DFT results

| Compound | Space group | Case | Theory | Remark | Result |
|---|---|---|---|---|---|
| SrCa₂F₆ | I4/mmm | - | r²SCAN | - | root-mean-square displacement of Sr along one axis at 0 K 0.038 Å; root-mean-square displacement of Ca along one axis at 0 K 0.047 Å; root-mean-square displacement of F along one axis at 0 K 0.062 Å |
| Na₃O(OH) | Ima2 | - | r²SCAN | - | formation enthalpy -1.34 eV per atom |
| Y3ONTe2 | Pnma | at 600 K | r²SCAN | - | heat-carrier mean free path (median) 8.8 nm; median vg of heat-carrying phonons 1.9 km/s; κ-weighted median phonon relaxation time 4.5 ps |
| La₄SbP₂Se | P2/m | - | r2SCAN+rVV10 | - | Sb-site Vzz 1.21 ×10²¹ V/m²; asymmetry parameter of the electric field gradient at Sb 0.47; unsigned quadrupole coupling constant (QCC) of Sb 15.8 MHz; highest pure quadrupole resonance frequency of antimony 4.57 MHz; Se-site Vzz -1.84 ×10²¹ V/m²; asymmetry parameter of the electric field gradient at Se 0.27 |
| Ba2CrO5 | C2/m | - | r²SCAN | - | formation energy relative to the convex hull 8 meV per atom; cohesive energy per atom 5.34 eV per atom; theoretical density 4.65 g/cm3 |
| Ba₂BiSbO₆ | C2/m | hole-type charge carriers | HSE06+SOC | - | highest power factor normalised by the relaxation time at 300 K 21 ×10¹⁰ W/(m K² s); highest power factor normalised by the relaxation time at 600 K 48 ×10¹⁰ W/(m K² s); highest power factor normalised by the relaxation time at 900 K 67 ×10¹⁰ W/(m K² s) |
| SrMo2O4(AsO4)2 | P21/c | at 600 K | r²SCAN | - | κL,a 1.6 W/(m·K); b-direction phonon thermal conductivity kph 0.79 W/(m·K); c-axis lattice thermal conductivity 1.0 W/(m·K) |
| R-3m PdCoO2(0001) on P213 RuSi(100) | - | - | r2SCAN+rVV10 | - | shortest interatomic distance across the interface 2.34 Å; interface dipole barrier -0.0754 eV |
| In₃CrF₆ | Fm3̄m | - | r2SCAN+U | - | conduction-band effective mass 0.51 m0 |
| MgZn4O5 | I-4m2 | - | PBEsol | doubtful | ε(0) 9.2 |
| CdZnSe₂ | Pmn2₁ | - | r2SCAN+rVV10 | - | vibrational contribution to the free energy at 50 K 24 meV per atom; vibrational contribution to the free energy at 100 K 18 meV per atom; vibrational contribution to the free energy at 200 K -6 meV per atom; vibrational contribution to the free energy at 298 K -42 meV per atom; vibrational contribution to the free energy at 600 K -196 meV per atom; vibrational contribution to the free energy at 1000 K -459 meV per atom |
| GaTaO₄ (gallium tantalate) | Pnc2 | - | Boltzmann equation in r2SCAN | - | wave-like tunneling fraction of the lattice thermal conductivity at 300 K from the Boltzmann transport equation with r2SCAN 7.39 %; ratio of largest to smallest principal lattice thermal conductivity at 300 K from the phonon Boltzmann equation at the r²SCAN level 1.50; lowest directional κL at 300 K (r2SCAN, phonon BTE) 5.04 W/(m·K); mean relative spectral width of the phonon modes at 300 K from Boltzmann transport theory at the r²SCAN level 2.49 %; Tr(κL)/3 (r2SCAN, T = 300 K) 6.69 W/(m·K) |
| TaVRhPt | Pmmm | - | r²SCAN | - | V-site Vzz 0.66 ×10²¹ V/m² |
| TiSi(210)/TiSi₂(111) (Fddd) interface | - | - | r2SCAN+rVV10 | - | work of separation 2.63 J/m2; shortest interatomic distance across the interface 2.38 Å; work function difference (TiSi minus TiSi₂) -0.136 eV |
| Na₅AsS₄Cl₂ | Amm2 | - | r2SCAN+rVV10 | - | formation energy relative to the convex hull 48 meV per atom; cohesive energy per atom 3.26 eV per atom; theoretical density 2.23 g/cm3 |
| Sc2GeSe | P3m1 | - | MACE-MPA-0 (machine-learned potential) | - | formation enthalpy -1.16 eV per atom |